GaAl2P3 (P3m1) was studied in PBEsol, where its lowest optical phonon at the zone centre (negative if imaginary) equals 78.50 cm⁻¹, its mean linear thermal expansion coefficient at 300 K equals 3.346 10⁻⁶/K, its thermal expansion coefficient across the c axis at 300 K equals 3.312 10⁻⁶/K, its thermal expansion coefficient along the c axis at 300 K equals 3.412 10⁻⁶/K, its mean Grüneisen parameter at 300 K equals 0.503 and its heat capacity at constant pressure at 300 K equals 126.36 J/(mol K).
Within PBEsol, harmonic, LuBi(BO₃)₂ (R3̄) is found to have a ratio of the lowest phonon gap's upper edge to its lower (1 if there is no gap) by PBEsol of 1.28, a zero-point energy by PBEsol of 87.1 meV per atom, a vibrational entropy at 298 K by PBEsol of 200 J/(mol K) and a harmonic heat capacity at 298 K by PBEsol of 169 J/(mol K).